Simulation summary

DFT-PBEsol predicts that W₃In (Fm-3m) has a unit-cell volume (16 atoms) of 266.1 Å³. DFT-PBE predicts that Pt₂SnTiS₈ (C2/m) has a unit cell volume of 518.3 Å³ and a number of atoms in the cell of 24. DFT-r2SCAN predicts that Mn₂RaAs₂ (I4/mmm) has a volume of the conventional unit cell of 243.6 Å³ and a number of atoms in the cell of 10. DFT-HSE06 predicts that 2H-CuYO₂ (P6₃/mmc) has a volume of the conventional unit cell of 122.6 Å³ and a number of formula units Z of 2.